First-principles data

Ba<sub>3</sub>P<sub>2</sub> (space group No. 206), (332) face, 2 Ba (out of Ba<sub>5</sub>P<sub>2</sub>) termination above Ba, half a layer of P, Ba, 2 P and Ba, from the bulk band edges | HSE06 | surface electron affinity: 1.3 eV
ZnSmCsTe<sub>3</sub> (space group No. 63), (011) face, Zn termination above 2 Te, from the bulk band edges | r2SCAN+rVV10 (remark: 4f levels left out) | surface electron affinity: 3.4 eV